We ran r2SCAN with HSE06 band edges on a Sm dopant on an In site in InF3 (indium fluoride) (#167) (defect formation energy minimized over growth conditions) and found that its defect formation energy at mid-gap is 0.82 eV.
When ScHfRuRh intermetallic (#99) is calculated with r²SCAN, the Hf quadrupolar coupling constant C_Q (absolute value) is 236 MHz, the maximum hafnium nuclear quadrupole resonance (NQR) frequency is 50.6 MHz, the principal component of the electric field gradient at the ruthenium site is 2.30 ×10²¹ V/m², the EFG asymmetry parameter η at the Ru site is 0.00, the Ru quadrupolar coupling constant C_Q (absolute value) is 25.5 MHz and the maximum ruthenium nuclear quadrupole resonance (NQR) frequency is 7.66 MHz.
We ran LDA on AgCuZrS3 (Cmcm) (remark: doubtful: it includes the strain energy of another functional's geometry) and found that its E_f is -0.94 eV/atom.
When TlRbBi2S4 (thallium rubidium bismuth sulfide) (#5) is calculated with optB86b-vdW, the orientationally averaged effective hole mass (harmonic average) is 0.622 mₑ.
When LuBiO4 (lutetium bismuth oxide) (#125) is calculated with B3LYP, the calculated E_g is 2.40 eV.
When conduction-band electrons in KInP2S7 (#5) is calculated with HSE06+SOC, the thermopower at 600 K for a doping level of 1e+18 cm⁻³ is -695 uV/K, the thermopower at 600 K for a doping level of 1e+19 cm⁻³ is -497 uV/K, the thermopower at 600 K for a doping level of 1e+20 cm⁻³ is -299 uV/K and the thermopower at 600 K for a doping level of 1e+21 cm⁻³ is -106 uV/K.
When ordered VTiS2.5Se1.5 (#6) is calculated with rev-vdW-DF2, the mean density of states in a window of roughly ±0.4 eV centred on E_F is 0.574 states/eV per atom, the spin polarisation near the Fermi level is 22.36 % and the largest single-site spin moment (m_max) is 0.716 μ_B.
When RbInTe2 (rubidium indium telluride) (#140) is calculated with r2SCAN+rVV10, the first moment of the normalized rubidium partial phonon density of states is 73 cm-1, the first moment of the normalized indium partial phonon density of states is 114 cm-1 and the first moment of the normalized tellurium partial phonon density of states is 93 cm-1.
We ran r2SCAN+U on Ba2MnGe2O7 (#113) (absolute temperature 300 K) and found that its ω at 50% κ_ph accumulation (100 nm grains) is 47 cm-1 and its ω at 90% κ_ph accumulation (100 nm grains) is 302 cm-1.
We ran r²SCAN on ScAsS3 (R3c) and found that its min. optical phonon freq. at Γ (imag. as negative) is 68.75 cm-1, its average electronic part of the relative permittivity is 6.775 and its zero-frequency electronic refractive index (directional average) is 2.603.
We ran r²SCAN on La2ZnSn intermetallic (#123) and found that its nearest-neighbour La–Sn distance is 3.36 angstrom and its nearest-neighbour La–Zn distance is 3.36 angstrom.
We ran HSE06 on LiO (lithium oxide) (#64) and found that its average electron effective mass is 1.00 mₑ.